Computed values

When the (100) surface of α-MnC₂O₄·2H₂O (H termination above O) is calculated with r²SCAN+U+rVV10, the tensile surface stress averaged over directions is 0.1 N/m.
We ran r²SCAN+U on Sr3Co2O7 in I4/mmm and found that its plasma frequency is 2.33 eV, its rms Fermi velocity is 5.87 ×10⁵ m/s, its resistivity times mean free path is 56.4 ×10⁻¹⁶ Ω m², its lowest plasma frequency is 0.56 eV, its highest plasma frequency is 2.83 eV and its resistivity times mean free path along best axis is 38.8 ×10⁻¹⁶ Ω m².
We ran r²SCAN on La₂MgPd₃Si₄ in P-4m2 (remark: metallic, and in good metals electrons carry most of the heat) and found that its bulk over shear modulus is 2.01, its longitudinal sound speed is 5.38 km/s, its transverse sound speed is 2.94 km/s, its mean sound speed is 3.28 km/s, its Debye temperature is 366 K and its minimum lattice thermal conductivity is 0.88 W/(m K).
We ran GGA-PBEsol on a neutral barium monovacancy (next to 4 Ir and 4 Sn) in Ba₂Ir₂SiSn in P4mm (24-site supercell) and found that its mean outward shift of the defect site's first shell of neighbours is -0.048 Å and its largest shift of a host atom is 0.178 Å.
When AsCaLaSe in R3m (for T = 600 K) is calculated with r²SCAN+rVV10, the lattice thermal conductivity (a) is 3.6 W/(m K), the lattice thermal conductivity (b) is 3.6 W/(m K) and the lattice thermal conductivity (c) is 2.3 W/(m K).
When Y2ZrC3 in C2/m is calculated with GGA-PBEsol, the volume is 14.7 Å³/atom.
When Bf-titanium monoboride is calculated with r²SCAN, the formation energy is -0.89 eV/atom. Experimentally, TiB (orthorhombic, Pnma) has a formation enthalpy of -160.2 kJ/mol (298 K).
When hexagonal magnesium diboride is calculated with MS2, the elastic constant C33 is 262 GPa, the elastic constant C44 is 74.6 GPa and the elastic constant C66 is 195 GPa.